First-principles data

| crystal | space group | system | theory | lowest optical phonon at the zone centre (negative if imaginary) [cm⁻¹] |
|---|---|---|---|---|
| rhombohedral Sb2Se2Te | R-3m, #166 | at 1.5 GPa | r2SCAN+D3(BJ) | 58.57 |